DFT results

r2SCAN gives MoFe₄Rh (F-43m) a modulus of rigidity (G) of 77.7 GPa, a Young's modulus of elasticity of 205 GPa, a ν of 0.32, a density ρ of 9.27 g/cm^3, a bulk modulus of elasticity of 192 GPa and a universal anisotropy factor AU of 1.1.
r2SCAN predicts that Zn3Al9S16 (R3m) has an interband ε2 at 3 eV of 0.30 and an interband ε2 at 5 eV of 3.3.
r2SCAN predicts that Nd₃Si₂S₈Br (C2/c) has an effective longitudinal optical phonon frequency of 26 meV.
r2SCAN predicts that CuPdF4 (Pc) has a net magnetization of 0.00 μ_B/atom.
r2SCAN gives Mg₂ScNbO₆ (R3) (at a temperature of 300 K) a lattice thermal conductivity (κl) along [100] of 8.7 W/m·K, a b-axis lattice thermal conductivity of 8.7 W/m·K and a κ_lat (c axis) of 8.9 W/m·K.
r2SCAN+rVV10 predicts that CaIn₂Se₄ (Cccm) (at a temperature of 300 K) has a single-grain lattice thermal conductivity κl (a axis, 100 nm grain) of 1.6 W/m·K, a lattice contribution to the thermal conductivity along b within one grain of size 100 nm of 0.74 W/m·K and a single-grain lattice thermal conductivity κl (c axis, 100 nm grain) of 0.68 W/m·K.
HSE06, with r2SCAN's spin-orbit correction predicts that mercury thioindate (Fd-3m) has a theoretical energy gap of the photodiode's absorbing layer of 1.50 eV.
r2SCAN + SOC gives LaCuPBr (R-3m) a valence-band spin splitting Δv of 0.00 meV, a valence-band linear Rashba/Dresselhaus spin-splitting coefficient of 0.00 eV Å, a conduction-band spin splitting Δc of 0.00 meV and a spin-splitting coefficient α for conduction electrons of 0.00 eV Å.